r2SCAN predicts that Mg3Au2 (P-3m1) has a λ_dip (reflectance) of 720 nm and a reflectance at the dip minimum of 58 %.
r2SCAN predicts that Ni5In3Ge2 (Cmcm) has a λ_dip (reflectance) of 410 nm and a reflectance at the dip minimum of 40 %.
r2SCAN predicts that Ti₄CuZn₃ (P4/mmm) has a λ_dip (reflectance) of 540 nm and a reflectance at the dip minimum of 48 %.
r2SCAN gives V₄Sn₂CN (P3̄m1) a λ_dip (reflectance) of 420 nm and a reflectance at the dip minimum of 44 %.
r2SCAN predicts that Sr2Pd3ZnGa4 (P-4m2) has a λ_dip (reflectance) of 620 nm and a reflectance at the dip minimum of 66 %.
r2SCAN predicts that La2Co4GaAl (P-3m1) has a λ_dip (reflectance) of 440 nm and a reflectance at the dip minimum of 44 %.
r2SCAN predicts that Ba₃Sr₃Pd₄ (Amm2) has a λ_dip (reflectance) of 670 nm and a reflectance at the dip minimum of 45 %.
r2SCAN gives Ta₂NbPt (P4₂/mmc) a λ_dip (reflectance) of 670 nm and a reflectance at the dip minimum of 62 %.
r2SCAN gives Ca₄Al₃Si (Pmm2) a λ_dip (reflectance) of 740 nm and a reflectance at the dip minimum of 47 %.
r2SCAN gives B1 CeN a λ_dip (reflectance) of 720 nm and a reflectance at the dip minimum of 18 %.
r2SCAN predicts that Ru₂GaSn (Fm3̄m) has a λ_dip (reflectance) of 410 nm and a reflectance at the dip minimum of 37 %.
r²SCAN+rVV10 predicts that La₄PSe₃ (I4/mmm) has a λ_dip (reflectance) of 630 nm and a reflectance at the dip minimum of 9 %.
r2SCAN gives La₈Ir₃PtAu₄ (R3̄m) a λ_dip (reflectance) of 480 nm and a reflectance at the dip minimum of 31 %.
r2SCAN predicts that HfTi₃Ru₂ (P4/mmm) has a λ_dip (reflectance) of 490 nm and a reflectance at the dip minimum of 53 %.
r2SCAN gives Fe3Rh2 (I4/mmm) a λ_dip (reflectance) of 580 nm and a reflectance at the dip minimum of 55 %.
r2SCAN gives LuAgPb (P6̄2m) a λ_dip (reflectance) of 660 nm and a reflectance at the dip minimum of 50 %.